Computed values

r²SCAN gives CsV3O6(SeO3)2 in P63 a unit-cell volume of 515.5 Å³ and a number of atoms in the cell of 36.
PBE+D3(BJ) gives ZrGeTe4 in Cmc21 a unit-cell volume (24 atoms) of 679.8 Å³ and a volume per atom of 28.33 Å³.
r²SCAN predicts that BaRh2SnGe in I4mm has a unit-cell volume (Z = 2) of 229.4 Å³.
BEEF-vdW gives WAl4 in Cm a unit-cell volume of 483.3 Å³, a number of formula units Z of 6 and a volume per atom of 16.11 Å³.
GGA-PBEsol gives Ni3PdH in Pm-3m a unit-cell volume of 47.80 Å³ and a number of atoms in the cell of 5.
r²SCAN gives LaGa6 in Pm-3m a unit-cell volume (Z = 1) of 196.8 Å³ and a volume per atom of 28.11 Å³.
optB88-vdW predicts that Ti2SnS5Se in P3m1 has a unit-cell volume (Z = 1) of 191.5 Å³.
GGA-PBEsol predicts that TaTi5C3N3 in P4mm has a unit-cell volume (12 atoms) of 117.8 Å³.
r²SCAN predicts that ScNb3C3 in I4132 has a unit-cell volume of 728.6 Å³, a number of atoms in the cell of 56 and a volume per atom of 13.01 Å³.
r2SCAN+rVV10 gives BaAg2Te2 in I4/mmm a unit-cell volume (10 atoms) of 287.9 Å³.
HSEsol gives buetschliite (K2Ca(CO3)2) a unit-cell volume (hexagonal axes) of 443.8 Å³ and a number of formula units Z of 3.
MACE-MPA-0 (machine-learned potential) predicts that YCu in Pm-3m has a unit-cell volume of 42.69 Å³ and a number of formula units Z of 1.
r2SCAN+rVV10 predicts that Cu2HgSnTe4 in I-42m has a unit-cell volume of 476.8 Å³ and a number of formula units Z of 2.
r2SCAN+U+rVV10 gives CsYCo2Br8 in C2/m a unit-cell volume (Z = 2) of 821.0 Å³.
optB86b-vdW predicts that InN in F-43m has a unit-cell volume of 126.5 Å³ and a number of formula units Z of 4.
r²SCAN predicts that SrZrN2 in R-3m has a unit-cell volume (hexagonal axes) of 175.4 Å³ and a number of atoms in the cell of 12.
MACE-MPA-0 (machine-learned potential) predicts that BST50 in Fm-3m has a unit-cell volume (40 atoms) of 508.0 Å³.
PET-OMat-S (machine-learned potential) predicts that NbReCo2P2 in Pmn21 has a unit-cell volume (Z = 2) of 148.6 Å³.
DFT-LDA gives RbN3 in P4/mmm a unit-cell volume (4 atoms) of 70.91 Å³.
r²SCAN gives Ti2Pd9Cu in P4/mmm a unit-cell volume (12 atoms) of 175.2 Å³.
GGA-PBEsol predicts that TaNb2N3 in Cm has a unit-cell volume (12 atoms) of 127.6 Å³.
GGA-PBEsol gives TiSn3O8 in Immm a unit-cell volume of 282.3 Å³, a number of atoms in the cell of 24 and a volume per atom of 11.76 Å³.
PBE0 gives BeHfO3 in R-3c a unit-cell volume (hexagonal axes) of 313.8 Å³ and a number of atoms in the cell of 30.
r2SCAN+rVV10 gives Rb2SiH6 in Fm-3m a unit-cell volume (Z = 4) of 518.4 Å³ and a volume per atom of 14.40 Å³.